First-principles data

Bi2Se3 (dibismuth triselenide) (P63mc) by r2SCAN+rVV10 -> conventional cell volume (Z = 2) 292.8 Å³, volume per atom 29.28 Å³